Calculated properties

CoGe$_2$V [P4/nmm], ε$_{biax}$ = -0.5% in the (001) plane
functional: r2SCAN+SOC
near-Fermi-level density of states (DOS, window half-width ≈ 0.2 eV): 0.694 states/eV per atom

Cd$_2$PbSe$_2$Te [P3m1], lattice parameters set to PbMg$_2$Se$_2$Te values
functional: SCAN
near-Fermi-level density of states (DOS, window half-width ≈ 0.2 eV): 0.061 states/eV per atom

Ni$_3$Sc$_5$ [P4/mmm]
functional: DFT (PBEsol)
near-Fermi-level density of states (DOS, window half-width ≈ 0.2 eV): 1.044 states/eV per atom

AgTiZr [I4mm]
functional: r2SCAN+SOC
near-Fermi-level density of states (DOS, window half-width ≈ 0.2 eV): 0.601 states/eV per atom
Fermi-surface average of v$_F$: 3.528 10⁵ m/s

HfNZr$_4$(110) surface [P$\bar{1}$], t$_{film}$ = 11.1 Å
functional: HSE03
near-Fermi-level density of states (DOS, window half-width ≈ 0.2 eV): 0.735 states/eV per atom

CoPdNi2 [R3m], +2.4% biaxial strain in the (0001) plane, other dimensions held
functional: HISS
remark: doubtful: the cell isn't fully relaxed
near-Fermi-level density of states (DOS, window half-width ≈ 0.2 eV): 0.285 states/eV per atom
spin polarisation of the electronic states near the Fermi level: -20.89 %
highest spin magnetic moment among all atomic sites: 1.976 μ_B
E(ε) − E(0): -19.92 meV per atom
average in-plane stress (tensile positive): -0.329 GPa

NbPV$_2$ [Cmcm], ε$_{biax}$ = -1% in the (001) plane
functional: DFT (PBEsol)
near-Fermi-level density of states (DOS, window half-width ≈ 0.2 eV): 0.606 states/eV per atom
E(ε) − E(0): 3.396 meV per atom
average in-plane stress (tensile positive): -3.983 GPa

CuMoZr$_2$ [P4/mmm], lattice parameters set to Zr$_2$MoAu values
functional: DFT-LDA
near-Fermi-level density of states (DOS, window half-width ≈ 0.2 eV): 0.941 states/eV per atom
Fermi-surface average of v$_F$: 3.524 10⁵ m/s

Se$_2$W$_5$ [I4/mmm]
functional: optB88-vdW
near-Fermi-level density of states (DOS, window half-width ≈ 0.2 eV): 0.546 states/eV per atom

BaK$_2$O$_4$Pt [I$\bar{4}$m2], ε$_{biax}$ = +1% in the (001) plane
functional: DFT (PBEsol)
near-Fermi-level density of states (DOS, window half-width ≈ 0.2 eV): 1.394 states/eV per atom
E(ε) − E(0): 1.866 meV per atom
average in-plane stress (tensile positive): 1.768 GPa

ordered CdSnSe$_{0.5}$Te$_{1.5}$ [R3m]
functional: r2SCAN meta-GGA
near-Fermi-level density of states (DOS, window half-width ≈ 0.2 eV): 0.098 states/eV per atom
G$_{Hill}$: 23.11 GPa
VRH Young's modulus: 60.25 GPa
c$_{11}$: 81.94 GPa
c$_{12}$: 35.75 GPa
c$_{13}$: 37.37 GPa

Co$_5$Ir$_2$(11$\bar{2}$0) surface [R$\bar{3}$m], t$_{film}$ = 5.2 Å
functional: DFT (PBEsol)
near-Fermi-level density of states (DOS, window half-width ≈ 0.2 eV): 1.336 states/eV per atom
spin polarisation of the electronic states near the Fermi level: -26.68 %
highest spin magnetic moment among all atomic sites: 1.903 μ_B

Zr2InN [P63/mmc], -0.5% uniaxial strain along [0001]
functional: HSE06 hybrid DFT
near-Fermi-level density of states (DOS, window half-width ≈ 0.2 eV): 0.343 states/eV per atom
E(ε) − E(0): 0.155 meV per atom
uniaxial stress (tension positive): -0.833 GPa

Ge$_2$IrLaMg [I$\bar{4}$m2]
functional: HSE06 hybrid DFT
near-Fermi-level density of states (DOS, window half-width ≈ 0.2 eV): 0.306 states/eV per atom

AgCuIn$_2$ [Pm]
functional: WC
near-Fermi-level density of states (DOS, window half-width ≈ 0.2 eV): 0.340 states/eV per atom

NbMo2Ru [Ama2]
functional: vdW-DF-cx
near-Fermi-level density of states (DOS, window half-width ≈ 0.2 eV): 0.960 states/eV per atom